Computed values

2H-WSe₂, p-type transport
functional: HSE06+SOC
Seebeck coefficient at 300 K and a carrier concentration of 1e+18 cm⁻³: 505 uV/K
Seebeck coefficient at 300 K and a carrier concentration of 1e+19 cm⁻³: 313 uV/K
Seebeck coefficient at 300 K and a carrier concentration of 1e+20 cm⁻³: 154 uV/K
Seebeck coefficient at 300 K and a carrier concentration of 1e+21 cm⁻³: 31 uV/K

monoclinic Nb₂Se(100) on cubic SiC₂N₄(110)
functional: r²SCAN+rVV10
remark: this method failed a lab check: work of separation
interfacial work of separation: 0.87 J/m2

lanthanum nickel oxide LaNiO₃ (space group R3̄c)
functional: r2SCAN
largest local moment: 0.98 μ_B
volume magnetization μ0M: 0.21 T
modulus of the electron spin polarization P(EF): 100 %
energetic preference for ferromagnetism over the lowest-lying alternative ordering: 13 meV per magnetic atom

manganese molybdenum fluoride MnMoF₆ (space group R3̄)
functional: HSE06
largest sphere-integrated Mn moment magnitude: 4.27 μ_B
largest sphere-integrated Mo moment magnitude: 1.10 μ_B

BiMnO4 (space group I41/amd)
functional: r²SCAN+U
remark: has imaginary modes; may be too low, without LO-TO splitting
upper limit of the phonon spectrum: 861 cm-1

α-SrCr₂O₄
functional: r²SCAN+U
hole mass along the a-axis: 2.4 m0
hole effective mass along b: 13 m0
c-axis hole effective mass: 25 m0

CuZn2GaSe4 (space group R3m)
functional: r2SCAN
Cu–Se nearest-neighbor distance: 2.35 angstrom
Zn–Se nearest-neighbor distance: 2.38 angstrom
Ga–Se nearest-neighbor distance: 2.45 angstrom

intermetallic Mg₄Rh₂In₃ (space group C2/m)
functional: r2SCAN
Rh 4d orbital occupancy per atom: 8.7
Rh 4d-band center vs. EF (occupied states): -2.14 eV
In 5s orbital occupancy per atom: 1.4
In 5s-band center vs. EF (occupied states): -5.85 eV
In 5p orbital occupancy per atom: 2.7
In 5p-band center vs. EF (occupied states): -2.75 eV

lanthanum iron silicide LaFeSi₂ (space group Cmcm), neutral lanthanum vacancy, La-rich
functional: r2SCAN
ΔM_net: 0.0 μ_B

magnesium manganese chromium sulfide Mg₂MnCr₃S₈ (space group R3̄m)
functional: r2SCAN
averaged Mg self-IFC: 110 N/m
averaged Mn self-IFC: 138 N/m
averaged Cr self-IFC: 189 N/m
averaged S self-IFC: 134 N/m

polar orthorhombic HfO₂, iron hopping between interstitial positions, q=+3, unpaired electrons: 1
functional: HSE06
remark: If the spin changes on the way, to 5 unpaired electrons, the barrier in r2SCAN could be as low as 2.20 eV; If the spin changes on the way, to 5 unpaired electrons, the barrier in HSE06 could be as low as 2.04 eV; If the spin changes on the way, to 3 unpaired electrons, the barrier in r2SCAN in the smaller cell could be as low as 2.30 eV; this method missed its lab check
diffusion barrier along [0 0 1]: 3.38 eV

molybdenum cobalt silicide MoCoSi (space group F4̄3m)
functional: r2SCAN
net spin moment: 0.30 μ_B/atom